Computed values

* Pb<sub>2</sub>Ge(SeO<sub>3</sub>)<sub>4</sub> [P2<sub>1</sub>/c, #14], at 300 K: r²SCAN frequency below which phonons contribute 50% of κ<sub>L</sub> 30 cm⁻¹, frequency below which phonons contribute 90% of κ<sub>L</sub> 142 cm⁻¹
* LaNiIO<sub>6</sub> [P312, #149], at 300 K: r²SCAN frequency below which phonons contribute 50% of κ<sub>L</sub> 67 cm⁻¹, frequency below which phonons contribute 90% of κ<sub>L</sub> 167 cm⁻¹
* YMgScSe<sub>4</sub> (yttrium magnesium scandium selenide) [Imma, #74], at 300 K: r2SCAN+rVV10 frequency below which phonons contribute 50% of κ<sub>L</sub> 35 cm⁻¹, frequency below which phonons contribute 90% of κ<sub>L</sub> 99 cm⁻¹
* 2H-GaS, at 600 K: r2SCAN+rVV10 frequency below which phonons contribute 50% of κ<sub>L</sub> 70 cm⁻¹, frequency below which phonons contribute 90% of κ<sub>L</sub> 130 cm⁻¹
* orthorhombic Dy<sub>2</sub>TiO<sub>5</sub>, at 300 K: r²SCAN frequency below which phonons contribute 50% of κ<sub>L</sub> 51 cm⁻¹, frequency below which phonons contribute 90% of κ<sub>L</sub> 142 cm⁻¹
* NaYS<sub>2</sub> (sodium yttrium sulfide) [R-3m, #166], at 300 K: r²SCAN frequency below which phonons contribute 50% of κ<sub>L</sub> 84 cm⁻¹, frequency below which phonons contribute 90% of κ<sub>L</sub> 159 cm⁻¹
* CrPSeS<sub>3</sub> [C2/m, #12], at 300 K: r2SCAN+rVV10 frequency below which phonons contribute 50% of κ<sub>L</sub> 48 cm⁻¹, frequency below which phonons contribute 90% of κ<sub>L</sub> 112 cm⁻¹
* YGeF<sub>7</sub> [P2<sub>1</sub>, #4], at 300 K: r²SCAN frequency below which phonons contribute 50% of κ<sub>L</sub> 72 cm⁻¹, frequency below which phonons contribute 90% of κ<sub>L</sub> 300 cm⁻¹
* Ba<sub>2</sub>MnNbO<sub>6</sub> (barium manganese niobium oxide) [I4/mmm, #139], at 300 K: r2SCAN+U frequency below which phonons contribute 50% of κ<sub>L</sub> 79 cm⁻¹, frequency below which phonons contribute 90% of κ<sub>L</sub> 266 cm⁻¹
* Hf3Te2 [I4/mmm], at 300 K: r2SCAN+rVV10 frequency below which phonons contribute 50% of κ<sub>L</sub> 49 cm⁻¹, frequency below which phonons contribute 90% of κ<sub>L</sub> 118 cm⁻¹
* Ca2PdF6 [Cmce], at 300 K: r²SCAN frequency below which phonons contribute 50% of κ<sub>L</sub> 62 cm⁻¹, frequency below which phonons contribute 90% of κ<sub>L</sub> 205 cm⁻¹
* gallogermanate bromide sodalite (Na<sub>4</sub>Ga<sub>3</sub>Ge<sub>3</sub>O<sub>12</sub>Br), at 600 K: r²SCAN frequency below which phonons contribute 50% of κ<sub>L</sub> 33 cm⁻¹, frequency below which phonons contribute 90% of κ<sub>L</sub> 105 cm⁻¹
* NiCoRhO<sub>4</sub> (nickel cobalt rhodium oxide) [P4<sub>1</sub>22, #91], at 600 K: r2SCAN+U frequency below which phonons contribute 50% of κ<sub>L</sub> 68 cm⁻¹, frequency below which phonons contribute 90% of κ<sub>L</sub> 142 cm⁻¹
* CuAuS<sub>4</sub> (copper gold sulfide) [P2/c, #13], at 300 K: r²SCAN frequency below which phonons contribute 50% of κ<sub>L</sub> 40 cm⁻¹, frequency below which phonons contribute 90% of κ<sub>L</sub> 75 cm⁻¹
* Ba2MgGa2As4 [C2/m], at 300 K: r2SCAN+rVV10 frequency below which phonons contribute 50% of κ<sub>L</sub> 38 cm⁻¹, frequency below which phonons contribute 90% of κ<sub>L</sub> 114 cm⁻¹
* RbFe<sub>2</sub>S<sub>3</sub> (rubidium iron sulfide) [Cmcm, #63], at 600 K: r²SCAN frequency below which phonons contribute 50% of κ<sub>L</sub> 75 cm⁻¹, frequency below which phonons contribute 90% of κ<sub>L</sub> 193 cm⁻¹
* Na<sub>6</sub>CeO<sub>5</sub> (sodium cerium oxide) [I4mm, #107], at 300 K: r²SCAN frequency below which phonons contribute 50% of κ<sub>L</sub> 60 cm⁻¹, frequency below which phonons contribute 90% of κ<sub>L</sub> 263 cm⁻¹
* Sr<sub>2</sub>CuO<sub>2</sub>Br [R-3m, #166], at 600 K: r²SCAN frequency below which phonons contribute 50% of κ<sub>L</sub> 59 cm⁻¹, frequency below which phonons contribute 90% of κ<sub>L</sub> 118 cm⁻¹
* LiNd<sub>2</sub>HO<sub>3</sub> [Immm, #71], at 300 K: r²SCAN frequency below which phonons contribute 50% of κ<sub>L</sub> 65 cm⁻¹, frequency below which phonons contribute 90% of κ<sub>L</sub> 388 cm⁻¹
* Ca2BN2Cl [Pnma], at 600 K: r²SCAN frequency below which phonons contribute 50% of κ<sub>L</sub> 78 cm⁻¹, frequency below which phonons contribute 90% of κ<sub>L</sub> 206 cm⁻¹
* tetradymite (Bi14Te13S8) [R-3], at 300 K: r2SCAN+rVV10 frequency below which phonons contribute 50% of κ<sub>L</sub> 21 cm⁻¹, frequency below which phonons contribute 90% of κ<sub>L</sub> 35 cm⁻¹
* Zn3FeCr8S16 [R3m], at 300 K: r²SCAN frequency below which phonons contribute 50% of κ<sub>L</sub> 67 cm⁻¹, frequency below which phonons contribute 90% of κ<sub>L</sub> 121 cm⁻¹
* PdAlCrO<sub>6</sub> (palladium aluminum chromium oxide) [P4<sub>2</sub>nm, #102], at 300 K: r²SCAN frequency below which phonons contribute 50% of κ<sub>L</sub> 95 cm⁻¹, frequency below which phonons contribute 90% of κ<sub>L</sub> 209 cm⁻¹
* HgBeS<sub>2</sub> (mercury beryllium sulfide) [Pna2<sub>1</sub>, #33], at 600 K: r²SCAN frequency below which phonons contribute 50% of κ<sub>L</sub> 30 cm⁻¹, frequency below which phonons contribute 90% of κ<sub>L</sub> 206 cm⁻¹